First-principles data

When monoclinic Cs2Rb2RuO4 [C2/m] is calculated with DFT-r2SCAN, the absolute value of the nuclear quadrupole coupling constant of rubidium is 25.1 MHz, the highest-frequency Rb NQR line is 14.2 MHz, the electric field gradient (EFG) Vzz at ruthenium nuclei is 0.78 ×10²¹ V/m², the Ru quadrupolar asymmetry parameter ηQ is 0.32, the absolute value of the nuclear quadrupole coupling constant of ruthenium is 8.63 MHz and the highest-frequency Ru NQR line is 2.54 MHz. We ran r2SCAN+rVV10 on monoclinic KAsS3 [P21] and found that its absolute value of the nuclear quadrupole coupling constant of arsenic is 171 MHz and its highest-frequency As NQR line is 86.9 MHz. When monoclinic NaInCr2O8·2H2O [C2/m] is calculated with DFT-r2SCAN, the absolute value of the nuclear quadrupole coupling constant of indium is 20.7 MHz, the highest-frequency In NQR line is 3.41 MHz, the electric field gradient (EFG) Vzz at chromium nuclei is 0.49 ×10²¹ V/m², the Cr quadrupolar asymmetry parameter ηQ is 0.72, the absolute value of the nuclear quadrupole coupling constant of chromium is 1.76 MHz and the highest-frequency Cr NQR line is 0.953 MHz. When monoclinic Cu2Au2Ge [C2/m] is calculated with DFT-r2SCAN, the absolute value of the nuclear quadrupole coupling constant of germanium is 23.5 MHz and the highest-frequency Ge NQR line is 3.85 MHz.